| Formula | Symmetry | Case | Method | Result | experiment |
|---|---|---|---|---|---|
| intermetallic Sc4RhPd3 | P4/mmm, No. 123 | palladium-site silver (next to 6 Pd and 8 Sc), substituted fraction x = 1/12 | r2SCAN | a 3.250 Å; lattice constant c 13.37 Å; average distance from the dopant site to its 14 nearest neighbors 3.058 Å; change in average atomic volume 0.693 % | - |
| double perovskite Sr2YSbO6 | - | (10-1) face, O termination above O and O, from the bulk band edges | HSE06 | CBM depth below vacuum 1.3 eV | - |
| Li3BiO(OH)4·2H2O | P-1, No. 2 | - | r2SCAN+rVV10 | heat of formation -1.4 eV atom⁻¹ | - |
| PtRhTe6 (platinum rhodium telluride) | R-3, No. 148 | - | r2SCAN+rVV10 | density of states at the Fermi energy including spin-orbit interaction 0.41 per eV per atom | - |
| cubic La2O3 | - | (201) face, La termination above La and 2 O, from the bulk band edges | r2SCAN | CBM depth below vacuum 0.2 eV | La2O3 (P-3m1): surface electron affinity = 1.9 eV |
| AuAlTe2 | Ibam | Sb on Te's site | r2SCAN+rVV10 with HSE06 band edges | zero-phonon line (ZPL) for electron capture at q = 0 1.15 eV; Franck-Condon shift dFC for capture of an electron by a center of charge 0 0.71 eV; average phonon energy for electron capture in charge state 0 14 meV; classical barrier for nonradiative electron capture in the 0 charge state 0.07 eV | - |
| half-Heusler LiGaSn | F-43m, No. 216 | hydrogen at an interstitial site | r2SCAN | net cell magnetic moment change ΔM for one added H atom 0.00 μ_B | - |
| Sr2(SeO4)F2 | C2/c, No. 15 | conduction electrons | HSE06 + SOC | thermopower at 600 K for a doping level of 1e+18 cm⁻³ -516 uV/K; thermopower at 600 K for a doping level of 1e+19 cm⁻³ -320 uV/K; thermopower at 600 K for a doping level of 1e+20 cm⁻³ -142 uV/K; thermopower at 600 K for a doping level of 1e+21 cm⁻³ -35 uV/K | - |
| Cd2SnSiP4 | I-4, No. 82 | (110) face, P termination above CdSn, from the bulk band edges | r2SCAN | CBM depth below vacuum 3.9 eV | - |
| Sc2AgGa3 | P3m1 | - | PBEsol | lowest optical phonon frequency at Γ (imaginary shown as negative) 104.2 cm-1; phonon-induced electrical resistivity parallel to the basal plane at 300 K 20.25 uOhm cm; phonon-limited resistivity along the c axis at 300 K 57.61 uOhm cm; λ 0.157; electron mean free path at 300 K 12.13 nm | - |
| maricite NaMnPO4 | Pnma | - | r2SCAN+U shifted to the HSE06 gap | refractive index n (λ → ∞) 1.66; electronic contribution to the dielectric constant 2.76; n(589 nm) 1.68; long-wavelength birefringence 0.008; Δn(589 nm) 0.009; Abbe number 63 | refractive index = 1.684 (natrophilite, single crystal, at 589 nm, greatest principal value, natural mineral, minor Fe for Mn) |
| LiBe2AlS4 (lithium beryllium aluminum sulfide) | I-42m, No. 121 | - | r2SCAN | heat of formation -1.3 eV atom⁻¹ | - |
| Sr2GaNbO6 (strontium gallium niobium oxide) | C2/m, No. 12 | - | r2SCAN | average on-site harmonic force constant for strontium 102 N/m; average on-site harmonic force constant for gallium 263 N/m; average on-site harmonic force constant for niobium 501 N/m; average on-site harmonic force constant for oxygen 193 N/m | - |
| GdCu2In | Fm-3m | - | r2SCAN | volume-normalised absorption cross-section of a small spherical particle in water over 400–700 nm 20 μm²/μm³; volume-normalised absorption cross-section of a small spherical particle in water over 700–1350 nm 5.7 μm²/μm³ | - |
| intermetallic Mg6InSn | P4/mmm, No. 123 | - | PBEsol | intrinsic resistivity at 300 K 8 uOhm cm | - |
| RbNaZn2As2 (rubidium sodium zinc arsenide) | P-3m1, No. 164 | - | PBEsol | lowest optical phonon frequency at Γ (imaginary shown as negative) 49.38 cm-1 | - |